First-principles data

Ir5Co3Al8 [Pmmm, No. 47] | PBE (remark: another spin order may be lower) | magnetic moment: 1.09 μB/formula unit
LiIn2CrF6 [Fm-3m, No. 225] | r²SCAN+U | net magnetic moment: 3.0 μB/formula unit
HfZrN2 [P4/mmm, No. 123] | PBEsol | net moment per formula unit: 0.00 μB
Bi4TeSe5 [R-3m, No. 166] | r²SCAN+rVV10 | total magnetic moment per formula unit: 0.00 μB
AlIr2O6 [P321, No. 150] | r2SCAN (remark: the magnetic order is undecided) | magnetic moment: 1.61 μB/formula unit
CoMnF6 [P-1] | r²SCAN+U | total spin moment per formula unit: 2.67 μB
ScPt3H [Pm-3m] | r2SCAN | magnetic moment per formula unit: 0.00 μB
Mg2BC [P63/mmc] | r2SCAN | net magnetic moment per formula unit: 0.00 μB
NiTe6O13 [R-3, No. 148] | r²SCAN+U | magnetic moment per formula unit: 0.00 μB
LaHfSb [I4/mmm, No. 139] | r2SCAN | net magnetic moment: 0.00 μB/formula unit
3C-BaRuO3 | HSE06 | net moment per formula unit: 2.00 μB
WI2Cl4 [P-1] | HSEsol | magnetic moment: 0.00 μB per formula unit